Computed values

When ZrIrPdAl in F-43m is calculated with r2SCAN meta-GGA, the real permittivity ε′ at 633 nm is 1.4 and the imaginary relative permittivity (2nk) at 633 nm is 11.

We ran HSE06 hybrid DFT on ordered Sn0.5Ge0.5 in R-3m (pressure: 0.5 GPa) and found that its density of states within about 0.2 eV of the Fermi energy is 0.104 states/eV per atom.

We ran PET-OMAD-S (machine-learned potential) on MgSn2S3 in Immm and found that its lowest zone-center optical phonon frequency (negative if imaginary) is -55.56 cm⁻¹.

When chalcopyrite silver gallium diselenide in I-42d is calculated with RPBE, the ΔEf is -0.4 eV/atom. Experimentally, AgGaSe2 (I-42d) has a formation enthalpy of -239.4 kJ/mol (298 K, EMF).

We ran r2SCAN + SOC on CB electrons in scheelite-type potassium metaperiodate and found that its maximum PF/τ at 300 K is 3.4 ×10¹⁰ W/(m K² s), its maximum PF/τ at 600 K is 9.0 ×10¹⁰ W/(m K² s) and its maximum PF/τ at 900 K is 15 ×10¹⁰ W/(m K² s).

We ran r2SCAN+U on Mn11Fe(PO4)12 in Pm and found that its energy above the convex hull is 15 meV atom⁻¹ and its crystal density is 3.61 g/cm3.

We ran r2SCAN shifted to the HSE06 gap + SOC on Rb3BiV2O8 in P-3m1 and found that its direct absorption onset at α = 1 μm⁻¹ is 4.18 eV, its calculated absorption onset relative to the band gap is 0.02 eV, its direct absorption onset at α = 10 μm⁻¹ is 4.18 eV, its α_direct at λ = 589 nm is 0.00 per μm and its ideal PCE at 0.5 μm absorber thickness (direct transitions only) is 0.0 %.

When the XPS As 3d signal of B3 aluminium arsenide (reference: arsenic, in space group 166) is calculated with r2SCAN meta-GGA, the EB referred to the valence-band maximum (VBM) is 39.87 eV, the core-level binding energy shift is -1.83 eV, the initial-state component of the XPS chemical shift is -2.41 eV and the final-state screening contribution to the chemical shift is 0.58 eV.

When ZnIn2Se4 in P-42m (at 600 K) is calculated with r2SCAN+rVV10, the κph is 2.8 W/m·K, the lattice contribution to thermal conductivity in the isotopically pure limit is 2.8 W/m·K, the lattice thermal conductivity κL for 100 nm grains is 1.9 W/m·K, the phonon thermal diffusivity is 1.8 mm²/s, the CV is 1.53 MJ/(m³ K) and the anharmonic linewidth/frequency (heat-capacity-weighted, %) is 2.4.

When a (1 1 0)-oriented Sr2BiVO6 surface in Cmc21 is calculated with r2SCAN meta-GGA, the E_surf is 0.7 J m⁻².

When FeCo2Al4 in I4/mmm is calculated with r2SCAN meta-GGA, the cell volume per atom is 13 Å³/atom.

When Ni4Rh in I4/m is calculated with SevenNet-l3i5 (machine-learned potential), the ΔEf is 0.0 eV/atom.